DFT results

Within r²SCAN, Ce3RuSn6 (space group Cmcm) is found to have a DOS at EF of 0.62 per eV per atom.
Within r²SCAN, Mn2Ga2Sn (space group C2/m) is found to have a DOS at EF of 0.34 per eV per atom.
MgSe8Zr4 (space group C2/m) was studied in r²SCAN, where its DOS at EF equals 0.38 per eV per atom.
Al3Sr3Zn (space group C2/m) was studied in r²SCAN, where its DOS at EF equals 0.50 per eV per atom.